Computed values

CaMgSnAs2 in Cmc21
functional: r2SCAN+rVV10
shear elastic modulus: 24.8 GPa
E: 62.7 GPa
Poisson coefficient: 0.26
mass per unit volume: 4.29 g/cm3
hydrostatic bulk modulus: 43.9 GPa
AU: 0.53